Simulation summary

| formula | symmetry | case | theory | result |
|---|---|---|---|---|
| Cs2Co3S4 | Ibam | at 300 K | r2SCAN | lattice thermal conductivity κ_L 2.1 W/m-K; lattice thermal conductivity without isotope scattering 2.1 W/m-K; phonon thermal conductivity for a grain size of 100 nm 1.7 W/m-K; lattice thermal diffusivity (D_lat) 1.4 mm²/s; isochoric heat capacity Cv 1.57 MJ/(m³ K); heat-capacity-weighted relative anharmonic linewidth (% of phonon frequency) 1.5 |
| orthorhombic AsCrOSi | Pmc2₁ | T = 300 K | r2SCAN | κ_L,a 2.6 W/m-K; phonon thermal conductivity along b 2.1 W/m-K; LTC along the c-axis 2.5 W/m-K |
| monoclinic La₂MnO₆Ti | P2₁/c | T = 300 K | r2SCAN+U | lattice thermal conductivity κ_L 3.4 W/m-K; lattice thermal conductivity without isotope scattering 3.4 W/m-K; phonon thermal conductivity for a grain size of 100 nm 2.4 W/m-K; lattice thermal diffusivity (D_lat) 1.3 mm²/s; isochoric heat capacity Cv 2.66 MJ/(m³ K); heat-capacity-weighted relative anharmonic linewidth (% of phonon frequency) 3.6 |
| Cs3Fe2F9 | P63/mmc | at 300 K | r2SCAN+U | lattice thermal conductivity κ_L 0.89 W/m-K; lattice thermal conductivity without isotope scattering 0.89 W/m-K; phonon thermal conductivity for a grain size of 100 nm 0.80 W/m-K; lattice thermal diffusivity (D_lat) 0.45 mm²/s; isochoric heat capacity Cv 1.99 MJ/(m³ K); heat-capacity-weighted relative anharmonic linewidth (% of phonon frequency) 6.0 |